First-principles data

PBE0 run on GeHfO5Sr (C2/c, no. 15) finished: enthalpy of formation = -2.89 eV per atom
DFT-r2SCAN run on BaO5Os (Imm2, no. 44) finished: enthalpy of formation = -1.68 eV per atom
DFT-r2SCAN run on CmP3O9·3H2O (P-6, no. 174) finished: enthalpy of formation = -2.00 eV per atom
DFT-HSE06 run on In2O8SnTe (Cmmm, no. 65) finished: enthalpy of formation = -1.42 eV per atom